C<sub>20</sub>H<sub>20</sub>F<sub>6</sub>O<sub>4</sub>PS<sub>12</sub> [P-1, no. 2] was studied in r²SCAN+rVV10, where its states at the Fermi level equals 0.088 per eV per atom. Within r²SCAN with spin–orbit coupling, holes in Tl6TeO12 [R-3] (remark: The undoped crystal's own electrons and holes change the coefficient by 10 μV/K or more up to 10²⁰ per cm³ at 300 K, up to 10²¹ at 600 K and up to 10²¹ at 900 K, and the second set's often at heavier doping and lower temperature too. Those values, of which some even have their sign reversed, hang on the gap, and on giving electrons and holes the same relaxation time. r2SCAN usually makes a gap too narrow. HSE06 gives these bands a gap of 0.81 eV; The holes are so heavy that they may hop rather than move in bands, which the calculation assumes) is found to have a Seebeck coefficient at 300 K (doping 1e+18 per cm³) of -128 μV/K, a Seebeck coefficient at 300 K (doping 1e+19 per cm³) of -114 μV/K, a Seebeck coefficient at 300 K (doping 1e+20 per cm³) of 239 μV/K and a Seebeck coefficient at 300 K (doping 1e+21 per cm³) of 182 μV/K. glassy (SiO<sub>2</sub>)<sub>0.865</sub>(Na<sub>2</sub>O)<sub>0.081</sub>(ZnO)<sub>0.054</sub> was studied in r²SCAN+rVV10 (remark: a learned potential made the glass), where its electronic dielectric constant equals 2.23 and its static dielectric constant equals 5.19. ordered Cd<sub>0.75</sub>Zn<sub>0.25</sub>Te [Amm2, no. 38] (-1.5% [100] uniaxial strain) was studied in PET-OMat-S+D3(BJ) (machine-learned potential), where its lowest optical phonon at the zone centre (negative if imaginary) equals 17.44 cm⁻¹. Within r2SCAN meta-GGA, Fe<sub>3</sub>Co<sub>4</sub>Al [P4/mmm, no. 123] is found to have a net magnetic moment of 1.87 μB per atom. lithium triniobate [C2/c, no. 15] (at T = 300 K) was studied in r2SCAN meta-GGA, where its frequency below which heat is carried in 100 nm grains (50%) equals 68 cm-1 and its frequency below which heat is carried in 100 nm grains (90%) equals 271 cm-1. rhombohedral perovskite praseodymium aluminate was studied in HSE06+D3 (remark: 4f levels left out), where its calculated least direct gap equals 5.55 eV. Ca<sub>3</sub>SbBO<sub>3</sub> [P6<sub>3</sub>/mmc, no. 194] was studied in r²SCAN+rVV10, where its density equals 3.47 g/cm³, its energy above competing phases equals -37 meV/atom and its cohesive energy equals 5.67 eV/atom. ordered AlP<sub>0.6</sub>Sb<sub>0.4</sub> [I-4m2, no. 119] was studied in HSE06 hybrid DFT, where its calculated smallest direct gap equals 1.372 eV. Electrons in the conduction band of SrCaMgSbP [Cmc2<sub>1</sub>, no. 36] was studied in r²SCAN with spin–orbit coupling, where its highest power factor over relaxation time (with a coefficient of at least 100 microvolt per K, 600 K) equals 11 ×10¹⁰ W/(m K² s). Ca2Ir4GaSi3 [P-4m2] was studied in r2SCAN meta-GGA, where its reflectance (450 nm) equals 52 %, its reflectance (550 nm) equals 54 %, its reflectance (633 nm) equals 54 % and its reflectance (650 nm) equals 55 %. Within r²SCAN with spin–orbit coupling, p-type transport in Sr<sub>3</sub>B<sub>2</sub>S<sub>6</sub> [C2/c, no. 15] is found to have a Seebeck coefficient at 900 K (doping 1e+18 per cm³) of 734 μV/K, a Seebeck coefficient at 900 K (doping 1e+19 per cm³) of 535 μV/K, a Seebeck coefficient at 900 K (doping 1e+20 per cm³) of 337 μV/K and a Seebeck coefficient at 900 K (doping 1e+21 per cm³) of 141 μV/K. Within GGA-PBEsol, Hf<sub>2</sub>FeCo<sub>6</sub> [C2/m, no. 12] ((010) in-plane biaxial strain of +3%) is found to have a lattice constant a of 4.774 Å, a lattice constant b of 7.816 Å, a lattice constant c of 6.368 Å, a density of 11.15 g/cm³, a mean distance to the nearest neighbour of 2.428 Å and a shortest distance from Fe to its first shell of neighbours of 2.290 Å. Within r2SCAN meta-GGA, AgGeSb [P213] is found to have a lowest optical phonon at the zone centre (negative if imaginary) of 23.22 cm⁻¹. Within r²SCAN+U, škáchaite (CaCo(CO<sub>3</sub>)<sub>2</sub>) (at T = 600 K) is found to have a lattice thermal conductivity within one 100 nm grain (a) of 2.7 W/(m K), a lattice thermal conductivity within one 100 nm grain (b) of 2.7 W/(m K) and a lattice thermal conductivity within one 100 nm grain (c) of 2.1 W/(m K). Within r²SCAN with spin–orbit coupling, Ni<sub>6</sub>PdAl [P4/mmm, no. 123] is found to have an orbital moments (spins along a, Pd) of 0.030 μB. Within r2SCAN meta-GGA, LaYSc<sub>2</sub>Au<sub>4</sub>Ga<sub>4</sub> [C2/m, no. 12] is found to have a lowest optical phonon at the zone centre (negative if imaginary) of 41.57 cm⁻¹. Within GGA-PBEsol, ordered MnAl<sub>0.5</sub>Ga<sub>0.5</sub>Ge [Imma, no. 74] (spin-polarized, FM) is found to have a formation energy of -0.19 eV per atom. AgZn<sub>2</sub>AlS<sub>2</sub>O<sub>2</sub> [Fmm2, no. 42] was studied in r2SCAN meta-GGA, where its volume equals 15.8 Å³ per atom. Within r2SCAN meta-GGA, CaAgGe<sub>2</sub> [Pnma, no. 62] is found to have a permittivity at 633 nm (ε1) of 7.7 and a permittivity at 633 nm (ε2) of 15. Within r²SCAN+rVV10, VSe4At [C2/c] is found to have a net magnetic moment of 0.03 μB per atom. Mg<sub>Cu</sub> in La<sub>3</sub>Cu<sub>3</sub>Bi<sub>4</sub> [I-43d, no. 220] (growth conditions giving the lowest defect formation energy) was studied in r²SCAN+rVV10 with HSE06 band edges, where its formation energy with Fermi level at valence band top (charge +1) equals 0.90 eV and its formation energy with Fermi level at valence band top (charge 0) equals 1.43 eV. Ca2Mg(CO3)3 [P31c] (at 300 K) was studied in r2SCAN meta-GGA, where its isochoric heat capacity equals 2.30 MJ/(m³ K). Within r2SCAN meta-GGA, Gd<sub>2</sub>Te<sub>4</sub>O<sub>11</sub> [C2/c, no. 15] is found to have a bulk modulus of 59 GPa. Within DFT-LDA, CsRb<sub>2</sub>TlCl<sub>6</sub> [R3, no. 146] is found to have a calculated smallest direct gap of 2.835 eV. Zr3CuZn2 [P4/mmm] was studied in r2SCAN meta-GGA, where its permittivity at 633 nm (ε1) equals 0.89 and its permittivity at 633 nm (ε2) equals 24. Ce6RuBr10 [P-1] was studied in r²SCAN+U, where its electrons per atom (filled shells, Br 4p) equals 5.3 and its band centre from the valence band top (filled shells, Br 4p) equals -4.96 eV. Ti<sub>2</sub>AuZn [Pmmm, no. 47] was studied in r2SCAN meta-GGA, where its volume equals 16.1 Å³ per atom. Cs2Ca(CO3)2 [R-3m] was studied in r2SCAN meta-GGA, where its electrons per atom (filled shells, Cs 5p) equals 5.9, its band centre from the valence band top (filled shells, Cs 5p) equals -6.95 eV, its electrons per atom (filled shells, C 2p) equals 1.4, its band centre from the valence band top (filled shells, C 2p) equals -5.82 eV, its electrons per atom (filled shells, O 2p) equals 4.9 and its band centre from the valence band top (filled shells, O 2p) equals -3.02 eV. Within r2SCAN meta-GGA, WPd<sub>6</sub>Ag [P4/mmm, no. 123] is found to have a reflectance (450 nm) of 65 %, a reflectance (550 nm) of 68 %, a reflectance (633 nm) of 67 % and a reflectance (650 nm) of 68 %. Within r2SCAN meta-GGA, ScRh2Bi [Fm-3m] is found to have an absorption of a small sphere in water (400 to 700 nm) of 14 μm²/μm³ and an absorption of a small sphere in water (700 to 1350 nm) of 6.3 μm²/μm³. Zr<sub>Sc</sub> in CaSc<sub>2</sub>TiO<sub>6</sub> [R3, no. 146] (Wyckoff position 3a (0, 0, 0.22)) was studied in HSE06 hybrid DFT (remark: further charges may be stable), where its transition level above valence band (+1/0) equals 4.18 eV and its transition level below conduction band (+1/0) equals 1.03 eV.